{"formula": "BaCaZnIn", "sg": "F-43m", "case": "neutral H interstitial, 32-atom cell, from the pure elements", "xc": "DFT-PBEsol", "formation energy [eV]": -0.32}
{"formula": "vertical arsenene/SnSb2Te4 heterostructure of monolayers", "xc": "r2SCAN+rVV10", "binding energy [meV/Å²]": 13.5, "spacing [Å]": 3.61, "interface dipole [eV]": 0.0368}
{"formula": "La2Pd3Cu2", "sg": "Cmcm", "xc": "DFT-r2SCAN", "volume [Å³/atom]": 20.2}
{"formula": "Ni2ScSi2", "sg": "I4/mmm", "case": "Vac_Ni^{0}, Ni-rich", "xc": "DFT-r2SCAN", "unrelaxed formation energy [eV]": 1.77, "change of net moment [μB]": 0.0}
{"formula": "stannite CZTSe", "xc": "DFT-HSE06", "theoretical gap between filled and empty levels [eV]": 0.645}
{"formula": "Ga3Pb3Ge2SbO14", "sg": "P321", "case": "holes", "xc": "r2SCAN + SOC", "highest power factor over relaxation time (300 K) [×10¹⁰ W/(m K² s)]": 6.9, "highest power factor over relaxation time (600 K) [×10¹⁰ W/(m K² s)]": 9.0, "highest power factor over relaxation time (900 K) [×10¹⁰ W/(m K² s)]": 9.2}
{"formula": "InZr2C MAX phase", "sg": "P63/mmc", "xc": "HSE06+D3", "lattice constant a [Å]": 3.305, "lattice constant c [Å]": 14.793, "lab value": "a = 3.34, c = 14.91 Å (MAX phase)"}
{"formula": "NpNiLaO6", "sg": "P-31c", "xc": "r2SCAN+U", "energy above hull [meV/atom]": 59, "density [g/cm³]": 6.84}
{"formula": "RhZr8", "sg": "I4/mmm", "xc": "DFT-r2SCAN", "electrons per atom (filled shells, Zr 4d)": 3.1, "band centre from the Fermi level (filled shells, Zr 4d) [eV]": -1.41, "electrons per atom (filled shells, Rh 4d)": 8.3, "band centre from the Fermi level (filled shells, Rh 4d) [eV]": -2.89}
{"formula": "Zn2Si2As3P", "sg": "C2", "case": "C_P, under the most favorable growth conditions for the defect", "xc": "r2SCAN with HSE06 band edges", "formation energy with Fermi level in mid gap [eV]": 1.43}
{"formula": "AlCoSc4", "sg": "F-43m", "xc": "DFT-r2SCAN", "site moments (Co) [μB]": -0.37}
{"formula": "gamma′-trinickel aluminide", "xc": "MS2", "magnetic moment [μB/atom]": 0.25, "lab value": "saturation moment per atom = 0.0575 μB (L12)"}
{"formula": "In3Pt2", "sg": "P-3m1", "xc": "DFT-r2SCAN", "mean on site force constant (Pt) [N/m]": 104, "mean on site force constant (In) [N/m]": 116}
{"formula": "CuCrN4H12O4", "sg": "C2/c", "xc": "r2SCAN+U+rVV10", "formation energy [eV/atom]": -0.71}
{"formula": "InScBa2S5", "sg": "Cmc21", "xc": "r2SCAN+rVV10 and r2SCAN", "remark": "signs depend on the cell's orientation", "piezoelectric strain coefficient (d15) [pC/N]": 0.6, "piezoelectric strain coefficient (d24) [pC/N]": 4.4, "piezoelectric strain coefficient (d31) [pC/N]": -2.3, "piezoelectric strain coefficient (d32) [pC/N]": 3.5, "piezoelectric strain coefficient (d33) [pC/N]": 2.6}
{"formula": "Ni3Pt2Fe2", "sg": "Cmmm", "case": "uniaxial ε_[100] = +1%, ε⊥ = 0", "xc": "PBEsol+DMFT", "largest lasting moment of a d shell in the paramagnet [μB]": 2.250, "largest instantaneous moment of a d shell [μB]": 2.610}
{"formula": "LiUHfS4", "sg": "Imma", "xc": "DFT-r2SCAN", "magnetic moment [μB/atom]": 0.00}
{"formula": "FeC3O3S", "sg": "P-1", "xc": "r2SCAN+rVV10", "theoretical band gap [eV]": 2.75}
{"formula": "Hg3ZnSTe3", "sg": "R3m", "xc": "DFT (LDA)", "formation energy [eV/atom]": -0.24}
{"formula": "Ni6Mg6Y", "sg": "Immm", "xc": "DFT-r2SCAN", "mean Bader charge (Y) [e]": 1.44, "mean Bader charge (Mg) [e]": 1.43, "mean Bader charge (Ni) [e]": -1.67}
{"formula": "Sn2Ge3Se2Te3 (11-20)", "sg": "R3m", "case": "slab thickness = 4.2 Å", "xc": "DFT-r2SCAN", "theoretical band gap [eV]": 1.08}
{"formula": "CrIr", "sg": "Cmmm", "xc": "DFT-r2SCAN", "states at the Fermi level per eV per atom of its element (Cr 3d)": 0.60, "states at the Fermi level per eV per atom of its element (Ir 5d)": 0.35}
{"formula": "Ga3Zr2", "sg": "Fdd2", "xc": "DFT-r2SCAN", "root-mean-square Fermi velocity [10⁵ m/s]": 4.08, "plasma frequency along a [eV]": 3.08, "plasma frequency along b [eV]": 2.58, "plasma frequency along c [eV]": 4.09}
{"formula": "PbY2Te4 (001)", "sg": "C2/m", "case": "slab thickness = 6.8 Å", "xc": "DFT-r2SCAN", "remark": "doubtful: it includes the strain energy of another functional's geometry", "surface energy [J/m2]": 0.61}